the magnesium ruthenium hydride Mg2RuH6 (space group #225) (+1% uniaxial strain along [111]) was studied in HSE06+BSE, where its refractive index at 589 nm with excitons equals 2.407.